DFT results

According to PBEsol, VCr4N3 in P63/mmc has a conventional cell volume of 153.7 Å³ and a number of atoms in the cell of 16.

At the PBEsol level, Ru2YP2 in I4/mmm shows a conventional cell volume (Z = 2) of 152.5 Å³.